First-principles data

r²SCAN+rVV10 gives the potassium titanium chloride K3TiCl7 in Cm an E above hull of 76 meV/atom, a cohesive energy (E_coh) of 3.63 eV atom⁻¹ and a density ρ of 2.20 g/cc.

r²SCAN+rVV10 with HSE06 band edges predicts that the point defect F_{Te} in SiAsTe3 in R-3 (remark: further charges may be stable) has a zero-phonon energy for hole capture at a centre of charge 0 of 0.80 eV, a d_FC (hole capture, initial charge state 0) of 0.46 eV, a mean phonon energy ħω for hole capture at q = 0 of 14 meV, a Huang–Rhys factor S (lower bound, hole capture, q = 0) of 32.7 and a classical activation energy for non-radiative capture of a hole by the defect with charge 0 of 0.06 eV.

r2SCAN predicts that VCoRh2 in P4/mmm has a net spin moment of 0.40 μB per atom.

r2SCAN gives NiPd2Bi4 intermetallic in C2/m a Pd NQCC (absolute value) of 49.2 MHz and a max. NQR freq. (Pd) of 14.8 MHz.

r2SCAN predicts that the neutral point defect V_{Ir} in Y2IrNiB2N2 in P-4m2 (simulation box of 32 atoms) has an average outward displacement of the defect's nearest neighbors of 0.102 angstrom and a maximum host-atom displacement of 0.113 angstrom.

r2SCAN gives the silver titanium molybdenum oxide AgTiMoO6 in P1 an elastic tensor component C44 of 60.7 GPa, an elastic tensor component C55 of 37.9 GPa, an elastic tensor component C66 of 35.4 GPa, an elastic tensor component C14 of -6.1 GPa, an elastic tensor component C15 of 27.8 GPa and an elastic tensor component C16 of 18.0 GPa.

r2SCAN predicts that PdAg4 intermetallic in C2/m has a real part of the relative permittivity at 633 nm of -8.0 and an imaginary part of the dielectric function at 633 nm of 8.0.

PBEsol gives BaSrIn intermetallic in F-43m a lowest q = 0 optical phonon frequency ν_opt (minus sign if imaginary) of 89.11 cm-1, a dimensionless electron–phonon coupling λ_el-ph of 0.329 and an electronic MFP λ_e (T = 300 K) of 4.153 nm.

DD-RSH-CAM gives the point defect H_{i} in lithium strontium phosphide Li4SrP2 in R-3m a (+/-) defect level above the top of the valence band of 1.06 eV and a (+/-) defect level below the bottom of the conduction band of 0.88 eV.

SevenNet-l3i5 (machine-learned potential) gives In3Al2NP4 in Imm2 a Debye temperature (elastic) of 339.9 K.

r2SCAN gives AuRu(PO4)2 in P-1 a nearest-neighbour bond length d(P–O) of 1.51 angstrom, a nearest-neighbour bond length d(Ru–O) of 1.93 angstrom and a nearest-neighbour bond length d(Au–O) of 2.04 angstrom.

r²SCAN+U predicts that the silver neptunium oxide Ag2NpO4 in C2/m has a principal EFG component V_zz at the Ag site of -11.9 ×10²¹ V/m² and an asymmetry parameter η of the Ag EFG tensor of 0.29.

r²SCAN+rVV10 gives N50Si40H10 glass (2.869 g/cc) (remark: a learned potential made the glass; this method failed its lab check; its conductivities tend to be low) a 100 K thermal conductivity by the Allen-Feldman (AF) method of 0.489 W/m-K, a 150 K thermal conductivity by the Allen-Feldman (AF) method of 0.801 W/m-K, a 200 K thermal conductivity by the Allen-Feldman (AF) method of 1.04 W/m-K, a 250 K thermal conductivity by the Allen-Feldman (AF) method of 1.22 W/m-K, a 400 K thermal conductivity by the Allen-Feldman (AF) method of 1.54 W/m-K and a 500 K thermal conductivity by the Allen-Feldman (AF) method of 1.65 W/m-K.

r2SCAN gives Ba3P6O6N8 in P-3 a formation energy of -1.80 eV atom⁻¹.

HSE06 predicts that the Ga_{Mg}–Ga_{Mg} center in magnesium oxide MgO in Fm-3m (remark: shallow levels aren't counted) has a highest stable charge state q_max of 2 e and a lowest stable q of -2 e.

r²SCAN + SOC predicts that p-type carriers in Ag2HgGeTe2Se2 in Fmm2 (remark: The undoped crystal's own electrons and holes change the coefficient by 10 μV/K or more up to 10¹⁹ per cm³ at 300 K, up to 10²⁰ at 600 K and up to 10²⁰ at 900 K, and the second set's often at heavier doping and lower temperature too. Those values, of which some even have their sign reversed, hang on the overlap, and on giving electrons and holes the same relaxation time. r2SCAN can close a real gap. HSE06 gives these bands a gap of 0.20 eV) has a S (300 K, doping 1e+18 cm⁻³) of -18 uV/K, a S (300 K, doping 1e+19 cm⁻³) of 124 uV/K, a S (300 K, doping 1e+20 cm⁻³) of 134 uV/K and a S (300 K, doping 1e+21 cm⁻³) of 58 uV/K.

r²SCAN+rVV10 predicts that the (110) surface plane of Sc3Co4Pd2In2Sn in Immm has an electron work function of 3.98 eV.

r²SCAN+rVV10 gives C10H12F2O2S in P21 a volume per atom of 9.2 Å3/atom.

r2SCAN gives CoNi3Cu intermetallic in R3m (remark: metallic, and in good metals electrons carry most of the heat) a Pugh's ratio B/G of 2.25, a longitudinal elastic wave velocity (v_l) of 6.01 km/s, a transverse acoustic velocity of 3.17 km/s, an average elastic wave velocity v_m of 3.55 km/s, a Θ_D of 479 K and a κ_ph,min of 1.4 W/m-K.

r2SCAN gives MgTa2Ir2 intermetallic in P4/mbm a Fermi-level DOS projected onto Ta 5d orbitals (per eV per Ta atom) of 0.84 and a Fermi-level DOS projected onto Ir 5d orbitals (per eV per Ir atom) of 0.33.

r²SCAN+rVV10 predicts that ErZrSbO5 in C2/m has a density ρ of 7.18 g/cc and a decomposition energy (negative if stable) of 55 meV/atom.

r²SCAN+rVV10 shifted to the HSE06 gap gives the strontium calcium silver bromide SrCaAg2Br6 in R3 a RI at 589 nm (polarization ⊥ c) of 1.93 and a refractive index along the c axis at 589 nm of 1.94.

MACE-MPA-0 (machine-learned potential) gives the aluminum tantalum carbide Al2TaC3 in P-3m1 (+2% (10-10) biaxial strain, out-of-plane dimension fixed) a lowest q = 0 optical phonon frequency ν_opt (minus sign if imaginary) of 56.61 cm-1.

PBEsol predicts that Sn2BiSbSe5 in Cmc2_1 has a volume per atom of 28.2 Å3/atom.

HSE06 gives the point defect Zr_{Sn} in calcium tin oxide Ca2SnO4 in Pbam (1/4 substitution) an energy of substitution of -5.32 eV.

r2SCAN predicts that AgIn4Ga5 in C2 has a Ga 4s orbital occupancy per atom of 1.2, an occupied Ga 4s band center relative to the Fermi level of -5.88 eV, a Ga 4p orbital occupancy per atom of 2.0 and an occupied Ga 4p band center relative to the Fermi level of -3.62 eV.

r2SCAN gives TaNbMoFe in F-43m a nearest-neighbour bond length d(Nb–Fe) of 2.72 angstrom, a nearest-neighbour bond length d(Nb–Mo) of 2.72 angstrom and a nearest-neighbour bond length d(Ta–Mo) of 2.72 angstrom.

HSE06 predicts that the (110) surface plane of MgSc4Al5 intermetallic in P4/mmm (t_film = 6.7 Å) (remark: doubtful: it includes the strain energy of another functional's geometry) has a surface energy per unit area of 1.19 J/m^2.

WC gives the magnesium platinum silver boride Mg2Pt4Ag2B in I4/mmm a near-Fermi-level density of states (DOS, window half-width ≈ 0.2 eV) of 0.247 states/eV per atom.

PBEsol predicts that the sodium lithium zirconium selenide NaLi3Zr2Se6 in C2 has a formation energy of -1.32 eV atom⁻¹.

r2SCAN predicts that Ru2Cu4Al5In3 intermetallic in C2 has a near-Fermi-level density of states (DOS, window half-width ≈ 0.4 eV) of 0.341 states/eV per atom.

r2SCAN predicts that ScHfAu2Ga2 intermetallic in P-6m2 has a reflectance at a wavelength of 450 nm of 45 %, a reflectance at a wavelength of 550 nm of 53 %, a reflectance at a wavelength of 633 nm of 55 % and a reflectance at a wavelength of 650 nm of 56 %.